DFT results

dielectric-dependent PBE0 run on amorphous Sc2O3 on Si (remark: a learned potential made the glass; this method failed its lab check) finished: computed insulator band gap = 5.777 eV
dielectric-dependent PBE0 run on amorphous Sr₀.₉Hf₀.₁O₁.₁/Ge stack (remark: a learned potential made the glass; this method failed its lab check) finished: computed insulator band gap = 4.348 eV
dielectric-dependent PBE0 run on amorphous Al₀.₇Nb₀.₃O₁.₈/4H-SiC stack (remark: a learned potential made the glass) finished: computed insulator band gap = 5.993 eV
dielectric-dependent PBE0 run on amorphous TiO2 on InAlAs2 (remark: a learned potential made the glass; this method failed its lab check) finished: computed insulator band gap = 4.660 eV